DFT results

| Compound | Symmetry | System | lab value | Theory | Remark | Calculated band gap [eV] |
|---|---|---|---|---|---|---|
| C14H10 | P21 | at 3 GPa | - | HSE06+D3(BJ) | - | 3.33 |
| orthorhombic In2Te3 | Imm2 | after r2SCAN+rVV10 structural relaxation | In2Te3 (F-43m): band gap = 1.0 eV (298 K) | B3LYP | - | 1.22 |
| monoclinic La2AlGe | C2 | - | - | HSE06 hybrid DFT | - | 0.00 |
| stannite Cu2CdSnTe4 | - | +1.5% strain applied along the [100] axis | - | HSE06 hybrid DFT | - | 0.70 |
| orthorhombic CdZn2Te3 | Imm2 | - | - | HSEsol | - | 1.90 |
| Sc3RuC3 | Cmcm | - | - | r2SCAN meta-GGA | - | 0.00 |
| monoclinic YHf5N6 | C2/m | (010)-oriented surface, film 14.5 angstroms in thickness | - | r2SCAN meta-GGA | - | 0.00 |
| RePCl9 | P-1 | - | - | HSE06 hybrid DFT | - | 2.77 |
| CaTiF6 | - | (001) surface slab, ≈8 Å thick, F → H substitution at the outermost F sites | - | rev-vdW-DF2 | - | 2.59 |
| MgIn2SeS2Te | P1 | - | - | HSE06 hybrid DFT | - | 2.20 |
| orthorhombic LiCuZnHfS4 | P222 | +2% strain applied along the [010] axis | - | r2SCAN0 | - | 3.46 |
| trigonal Cd3Te2S | P3m1 | - | - | GW (G0W0 from r2SCAN) | - | 1.23 |
| In6GaSnO12 | R-3 | - | - | r2SCAN meta-GGA | - | 0.00 |
| monoclinic TlGaSe2 | - | - | band gap = 1.95 eV (monoclinic, indirect) | r2SCANh | - | 2.18 |
| Ac2S3 | R-3c | - | - | HSE06 hybrid DFT | - | 3.99 |
| Ti2TaMo2 | R-3m | (0001) surface, 9.2 Å film | - | HSE06 hybrid DFT | - | 0.00 |
| rhombohedral MgZnTe2 | R3m | - | - | G0W0 with spin-orbit coupling | - | 2.57 |
| Bi2Cu3O8 | P21/c | - | - | r2SCAN meta-GGA | - | 0.00 |
| hexagonal CaMn3Pd2 | P6/mmm | - | - | r2SCAN meta-GGA | - | 0.00 |
| orthorhombic Hg2IBr3 | Pmm2 | - | - | r2SCAN+rVV10 | - | 1.29 |
| trigonal LiNaHgF6 | P312 | - | - | r2SCAN+SOC | - | 0.00 |
| monoclinic LiGdO2 | P21/c | - | - | r2SCAN meta-GGA | - | 4.23 |
| monoclinic VW2CN2 | C2 | - | - | HSE06 hybrid DFT | - | 0.00 |
| tetragonal BaDy2PdO5 | P4/mbm | - | - | HSE06 hybrid DFT | 4f levels left out | 3.89 |
| Ti6PtGa | Pm-3 | - | - | rSCAN | - | 0.00 |
| cubic Ti7Te | Fm-3m | under 6 GPa | - | DFT (PBEsol) | - | 0.00 |
| AlGa2AsO7 | Cm | on the lattice of AlGa2PO7 | - | HSE06 hybrid DFT | - | 5.40 |
| orthorhombic Ti12InGa3 | Pmmm | - | - | r2SCAN meta-GGA | - | 0.00 |
| rhombohedral Ba2PdGe | R3m | (11-20)-oriented surface, film 6.7 angstroms in thickness | - | r2SCAN+SOC | - | 0.00 |
| orthorhombic Sr2LiCuP2 | Pmm2 | superlattice, 1/1 stacking | - | r2SCAN meta-GGA | doubtful: the gap is so narrow that the bands may be crossed or inverted | 0.07 |
| tetragonal V3Ta2WC6 | P4mm | - | - | r2SCAN+SOC | - | 0.00 |
| monoclinic Rb4RuO4 | C2/m | shear strain of +3.38% between the [100] and [010] directions | - | TPSSh | - | 1.40 |